1. LuCoC2 [Amm2]: r2SCAN volumetric mass density 9.50 g/cm3, energy above the convex hull of competing phases -51 meV per atom, cohesive energy of the solid 6.44 eV atom⁻¹, electronic density of states at the Fermi level N(EF) 0.38 per eV per atom
2. YPtCd2 [Cmcm]: r2SCAN volumetric mass density 9.73 g/cm3, energy above the convex hull of competing phases 15 meV per atom, cohesive energy of the solid 3.70 eV atom⁻¹, electronic density of states at the Fermi level N(EF) 0.40 per eV per atom
3. KLaMg2Pb2 [P4/nmm]: r2SCAN volumetric mass density 5.62 g/cm3, energy above the convex hull of competing phases -46 meV per atom, cohesive energy of the solid 2.80 eV atom⁻¹, electronic density of states at the Fermi level N(EF) 0.38 per eV per atom
4. Cs3YSb2O6 [#164]: r2SCAN+rVV10 volumetric mass density 5.27 g/cm3, energy above the convex hull of competing phases -23 meV per atom, cohesive energy of the solid 4.64 eV atom⁻¹
5. Li5MnO3 [C2/m]: PBE volumetric mass density 2.71 g/cm3, energy above the convex hull of competing phases 158 meV per atom, cohesive energy of the solid 3.92 eV atom⁻¹, electronic density of states at the Fermi level N(EF) 0.24 per eV per atom
6. MgTiNbSn [#47]: r2SCAN volumetric mass density 6.19 g/cm3, cohesive energy of the solid 4.13 eV atom⁻¹, electronic density of states at the Fermi level N(EF) 0.76 per eV per atom
7. B3AsO6 [#34]: r2SCAN volumetric mass density 2.91 g/cm3, energy above the convex hull of competing phases 122 meV per atom, cohesive energy of the solid 5.95 eV atom⁻¹
8. YNi2Ge2 [I4/mmm]: r2SCAN volumetric mass density 7.34 g/cm3, energy above the convex hull of competing phases -44 meV per atom, cohesive energy of the solid 4.95 eV atom⁻¹, electronic density of states at the Fermi level N(EF) 0.61 per eV per atom
9. CoRh3 [#221]: r2SCAN volumetric mass density 11.49 g/cm3, cohesive energy of the solid 5.24 eV atom⁻¹, electronic density of states at the Fermi level N(EF) 0.98 per eV per atom
10. BaScS2Cl [#62]: r2SCAN+rVV10 volumetric mass density 3.86 g/cm3, energy above the convex hull of competing phases 66 meV per atom, cohesive energy of the solid 5.27 eV atom⁻¹
11. KPO3 [#62]: r2SCAN volumetric mass density 2.43 g/cm3, energy above the convex hull of competing phases 13 meV per atom, cohesive energy of the solid 4.99 eV atom⁻¹ [measured: KPO3 (phase not stated): density = 2.392 g/cm³]
12. TiSe2 [#141]: r2SCAN volumetric mass density 4.948 g/cm3, mean nearest-neighbour (NN) spacing 2.521 Å, a-axis lattice constant 5.087 Å, c lattice constant 10.68 Å, ⟨d⟩ from the Se site to its 3 NNs 2.539 Å [measured: TiSe2 (hexagonal, P-3m1): density = 5.26 g/cm³]
13. LiZnPS4 [I-4]: r2SCAN volumetric mass density 2.57 g/cm3, energy above the convex hull of competing phases -11 meV per atom, cohesive energy of the solid 3.40 eV atom⁻¹
14. LaThPN4 [#11]: r2SCAN+rVV10 volumetric mass density 7.55 g/cm3, energy above the convex hull of competing phases 22 meV per atom, cohesive energy of the solid 6.33 eV atom⁻¹
15. Rb2PtAs2 [#63]: r2SCAN volumetric mass density 5.54 g/cm3, cohesive energy of the solid 3.20 eV atom⁻¹
16. NiAgIr2 [P4/mmm]: PBEsol volumetric mass density 16.58 g/cm3, mean nearest-neighbour (NN) spacing 2.650 Å, a-axis lattice constant 3.747 Å, c lattice constant 3.929 Å, ⟨d⟩ from the Ir site to its 12 NNs 2.693 Å
17. NiFe2OsO6 [R3]: r2SCAN volumetric mass density 7.46 g/cm3, energy above the convex hull of competing phases 91 meV per atom, cohesive energy of the solid 5.25 eV atom⁻¹, electronic density of states at the Fermi level N(EF) 0.38 per eV per atom
18. Li2O [#186]: r2SCAN volumetric mass density 2.06 g/cm3, energy above the convex hull of competing phases 64 meV per atom, cohesive energy of the solid 3.92 eV atom⁻¹ [measured: Li2O (Fm-3m): density = 2010 kg/m³ (298 K, theoretical density), cohesive energy = 4.01 eV per atom (heats of formation)]
19. BiMnO3 [#99]: r2SCAN+rVV10 volumetric mass density 8.59 g/cm3, cohesive energy of the solid 4.60 eV atom⁻¹, electronic density of states at the Fermi level N(EF) 0.13 per eV per atom [measured: BiMnO3 (perovskite): density = 8.43 g/cm³ (from unit-cell volume)]
20. SrRhSb [#187]: LDA volumetric mass density 6.93 g/cm3, electronic density of states at the Fermi level N(EF) 0.88 per eV per atom
21. NiRuSi4 [#123], 1/1 SL: PBEsol volumetric mass density 5.425 g/cm3, mean nearest-neighbour (NN) spacing 2.354 Å, a-axis lattice constant 3.844 Å, c lattice constant 5.636 Å, mean interatomic distance between nickel and its 8 nearest neighbouring atoms 2.339 Å, mean interatomic distance between ruthenium and its 8 nearest neighbouring atoms 2.429 Å
22. Li4(HF2)F3 [#187]: PBE volumetric mass density 2.42 g/cm3, cohesive energy of the solid 4.13 eV atom⁻¹
23. FeTiF7 [#74]: r2SCAN+U volumetric mass density 3.00 g/cm3, energy above the convex hull of competing phases 40 meV per atom
24. KAu4In2 [#140], spin-unpolarized: r2SCAN volumetric mass density 10.89 g/cm3, cohesive energy of the solid 3.10 eV atom⁻¹, electronic density of states at the Fermi level N(EF) 0.25 per eV per atom
25. K3AlO3 [#12]: r2SCAN volumetric mass density 2.66 g/cm3, energy above the convex hull of competing phases -20 meV per atom, cohesive energy of the solid 4.27 eV atom⁻¹
26. Ni3Al2O8 [#12]: r2SCAN+U volumetric mass density 4.60 g/cm3, electronic density of states at the Fermi level N(EF) 0.317 per eV per atom
27. FrGeCl3 [#36]: r2SCAN+rVV10 volumetric mass density 4.25 g/cm3, energy above the convex hull of competing phases -43 meV per atom
28. SrCdGeSe4 [#40]: r2SCAN+rVV10 volumetric mass density 5.05 g/cm3, energy above the convex hull of competing phases -22 meV per atom, cohesive energy of the solid 3.65 eV atom⁻¹
29. Li3ReO5 [P-1]: PBE volumetric mass density 5.13 g/cm3, energy above the convex hull of competing phases 61 meV per atom, cohesive energy of the solid 5.04 eV atom⁻¹
30. B2 IrGa: r2SCAN volumetric mass density 15.69 g/cm3, cohesive energy of the solid 5.41 eV atom⁻¹, electronic density of states at the Fermi level N(EF) 0.26 per eV per atom
31. LaLuSb [#139]: r2SCAN volumetric mass density 7.95 g/cm3, energy above the convex hull of competing phases 49 meV per atom, cohesive energy of the solid 4.58 eV atom⁻¹, electronic density of states at the Fermi level N(EF) 0.87 per eV per atom
32. Mn4O(CN2)3 [#5]: r2SCAN volumetric mass density 3.75 g/cm3, energy above the convex hull of competing phases 31 meV per atom, cohesive energy of the solid 5.32 eV atom⁻¹